First-principles data

Q: What does r²SCAN give for WMoCo (Fddd)?
A: The tungsten 5d occupation number per atom is 4.9, the tungsten 5d band centre (filled states only, Fermi level at zero) is -2.80 eV, the molybdenum 4d occupation number per atom is 5.2, the molybdenum 4d band centre (filled states only, Fermi level at zero) is -2.66 eV, the cobalt 3d occupation number per atom is 7.8 and the cobalt 3d band centre (filled states only, Fermi level at zero) is -2.52 eV.